Simulation summary

2H-CuCrO₂ by r²SCAN+U => Curie Weiss temperature -39 K; vs lab value: CuCrO2 (R-3m): Curie-Weiss temperature -199 K
CsMnScCl6 (P312) by r²SCAN+U+rVV10 => Curie Weiss temperature -0.63 K
Ni₃OF₅ (P2/m, monoclinic) by r²SCAN+U => Curie Weiss temperature 143 K
C10H12MnN2O8S2 (P21/c) by r²SCAN+rVV10 => Curie Weiss temperature 0.50 K
CsCaMnCl₅ (C2/c, monoclinic) by r²SCAN+U+rVV10 => Curie Weiss temperature -0.95 K
NaCoTiSe₃ (P2₁/m, monoclinic) by DFT (r2SCAN) => Curie Weiss temperature -284 K
NbPt (Pmma, orthorhombic) by DFT (r2SCAN) => Curie Weiss temperature 88 K
Fr₂NiVS₄ (Fddd, orthorhombic) by r²SCAN+rVV10 => Curie Weiss temperature -14 K
Sr2GdOsO6 (C2/m) by DFT (r2SCAN) => Curie Weiss temperature -113 K
K₃NaFe₂O₈ (P3̄m1, trigonal) by r²SCAN+U => Curie Weiss temperature -11 K
CrZrTaO₆ (P4₂nm, tetragonal) by r²SCAN+U => Curie Weiss temperature -8.6 K